Simulation summary

At the r²SCAN level, Ga5 Ni2 Sc4 (P2/m, monoclinic) shows a nearest neighbours (Ni–Ni) of 2.50 Å, a nearest neighbours (Ni–Ga) of 2.52 Å, a nearest neighbours (Sc–Ni) of 2.61 Å and a nearest neighbours (Ga–Ga) of 2.62 Å. At the r2SCAN+rVV10 level, As2 Ba5 O1 Pt1 (Cmc21, orthorhombic) shows a nearest neighbours (Ba–O) of 2.43 Å, a nearest neighbours (Ba–Pt) of 3.07 Å and a nearest neighbours (Ba–As) of 3.29 Å. According to r²SCAN, C6 Co1 N6 Na1 Rb2 (P21/c, monoclinic) has a nearest neighbours (C–N) of 1.16 Å, a nearest neighbours (Co–C) of 1.87 Å, a nearest neighbours (Na–N) of 2.47 Å and a nearest neighbours (Rb–N) of 3.03 Å. According to r2SCAN+U+rVV10, Cl5 In1 Mn1 Sn1 (C2/c, monoclinic) has a nearest neighbours (Mn–Cl) of 2.37 Å, a nearest neighbours (Sn–Cl) of 2.74 Å and a nearest neighbours (In–Cl) of 2.93 Å. According to r²SCAN, MgRuSi (Fmmm) has a nearest neighbours (Si–Si) of 2.35 Å, a nearest neighbours (Ru–Si) of 2.37 Å and a nearest neighbours (Mg–Ru) of 2.76 Å. At the r²SCAN level, CaAsP (Pm) shows a nearest neighbours (As–P) of 2.38 Å, a nearest neighbours (Ca–As) of 2.98 Å and a nearest neighbours (Ca–P) of 3.01 Å. According to r²SCAN, YMgAg (P-62m) has a nearest neighbours (Mg–Ag) of 2.79 Å and a nearest neighbours (Y–Ag) of 3.10 Å. According to r²SCAN, Cu2 O4 Pr1 Y1 (P-3m1, trigonal) has a nearest neighbours (Cu–O) of 1.80 Å, a nearest neighbours (Y–O) of 2.32 Å and a nearest neighbours (Pr–O) of 2.39 Å.